crystal, symmetry, method, Eg^dir (evGW₀) [eV]
NaNbS2, P63/mmc, evGW0 from r2SCAN, 1.93